First-principles data

Within HSE06 + spin-orbit coupling, a SiSn (9.375% Sn)/SiGe (78.125% Ge) heterostructure, (001) orientation, at the in-plane lattice constant of Si is found to have a CBO (Si0.21875Ge0.78125 − Si0.90625Sn0.09375) of 0.322 eV, a VBO (Si0.90625Sn0.09375 − Si0.21875Ge0.78125) of -0.425 eV, a theoretical Eg(Si0.90625Sn0.09375) of 0.693 eV and a theoretical Eg(Si0.21875Ge0.78125) of 0.590 eV.
Hg0.6875Mg0.3125Se/CdSe0.75Te0.25 on GaSb(110) was studied in HSE06 + spin-orbit coupling, where its CBO (CdSe0.75Te0.25 − Hg0.6875Mg0.3125Se) equals 0.604 eV, its VBO (Hg0.6875Mg0.3125Se − CdSe0.75Te0.25) equals -0.150 eV, its theoretical Eg(Hg0.6875Mg0.3125Se) equals 0.703 eV and its theoretical Eg(CdSe0.75Te0.25) equals 1.158 eV.